{"compound": "ThMgAsN", "space_group": "#166", "method": "r2SCAN", "electron effective mass [m_e]": 0.51}
{"compound": "TaRh2Ir8", "space_group": "C2/m", "method": "r2SCAN", "unscreened plasma energy of free electrons [eV]": 4.80, "least unscreened plasma energy over polarisations [eV]": 4.70, "plasmonic quality −ε1/ε2 at 633 nm": 0.57, "sunlight absorbed by an opaque piece [%]": 24, "daylight through a 10 nm film [%]": 11, "width of hyperbolic range [eV]": 0.00}
{"compound": "VNbO4", "space_group": "#11", "system": "+2.25% shear strain between [001] and [100]", "method": "PBEsol", "density of states within about 0.4 eV of the Fermi level [states/eV per atom]": 0.336, "spin polarisation near the Fermi level [%]": 65.65, "largest spin moment on one atom [μB]": 1.519, "energy relative to the unstrained cell [meV/atom]": 0.572, "shear stress [GPa]": 0.473}
{"compound": "Ni5Pt2", "space_group": "C2/m", "method": "r²SCAN+DMFT at 600 K with a fixed double counting, paramagnetic", "paramagnet's gap by DMFT [eV]": 0.0}
{"compound": "VWMoMn", "space_group": "#216", "method": "r2SCAN", "shear modulus [GPa]": 111, "Young's modulus [GPa]": 275, "Poisson ratio": 0.24, "density [g/cm³]": 11.1, "hydrostatic bulk modulus [GPa]": 173, "universal anisotropy index": 0.13}
{"compound": "LiBeP", "space_group": "#129", "method": "r²SCAN + spin-orbit coupling", "undoped conductivity over relaxation time (900 K) [×10¹⁸ per Ω m s]": 0.00092}
{"compound": "Sr9Cu2Zn4O14", "space_group": "#12", "system": "copper-on-zinc antisite (Cu_Zn), site 4i at 0.4 0 0.46", "method": "r²SCAN with HSE06 band edges", "remark": "further charges may be stable", "zero phonon line (hole capture at charge -1) [eV]": 2.12}
{"compound": "CuP10", "space_group": "P-1", "system": "As on P's site, site 2i at 0.17 0.13 0.01, in the growth that favours it most", "method": "r²SCAN+rVV10 with HSE06 band edges", "formation energy with Fermi level in mid gap [eV]": 0.00}
{"compound": "SrLa2O4", "space_group": "Fd-3m", "system": "F on O's site, in the growth that favours it most", "method": "r²SCAN with HSE06 band edges", "remark": "further charges may be stable", "formation energy with Fermi level at valence band top (charge +1) [eV]": -3.82, "formation energy with Fermi level at valence band top (charge -1) [eV]": 5.92}
{"compound": "Sc2InBN4", "space_group": "#6", "method": "AM05", "calculated band gap [eV]": 1.09}
{"compound": "Sr2Zn2As3", "space_group": "C2/m", "system": "Zn vacancy, site 4i at 0.46 0 0.19, in the growth that favours it most", "method": "r²SCAN with HSE06 band edges", "remark": "further charges may be stable", "formation energy with Fermi level in mid gap [eV]": 0.44}
{"compound": "Ni4GaGe3", "space_group": "#26", "method": "r2SCAN", "states at the Fermi level [per eV per atom]": 0.40}